Computed values

Compound & Space group & Theory & Drude plasma frequency [eV] & Root mean square (RMS) electron velocity on the Fermi surface [×10⁵ m/s] & Bulk resistivity × electron mean free path [×10⁻¹⁶ Ω m²] & Lowest plasma frequency ω$_p$ [eV] & Largest intraband plasma frequency [eV] & Product of resistivity and electron mean free path along the most favourable axis [×10⁻¹⁶ Ω m²] \\
\hline
CaCu9Zn2 & I41/amd & r2SCAN & 4.68 & 6.37 & 15.5 & 4.32 & 5.33 & 12.5 \\